DFT results

Crystal  Method  Result
trigonal Ho2O2Se(01-11)/cubic Si(110) stack, coincidence cell 3  r2SCAN+rVV10  interfacial work of separation 0.984 J/m²; minimum distance across the interface d_min 1.76 Å; potential step due to the interface dipole -1.55 eV
cubic NbC(100)/cubic YP(100) stack  r2SCAN+rVV10  interfacial work of separation 1.08 J/m²; minimum distance across the interface d_min 2.63 Å; contact potential difference -0.351 eV